Crystal & Space group & Functional & Remark & Result \\
\hline
cubic osmium diselenide & No. 205 & B3LYP & - & calculated VBM–CBM gap 1.2 eV \\
Im-3m Nb(100) on R-3 CaPtF6(11-20) & - & r²SCAN+rVV10 with HSE06 band edges & this method failed a lab check: a barrier's change between two metals on one substrate & electron barrier height 1.56 eV; hole barrier height 3.08 eV \\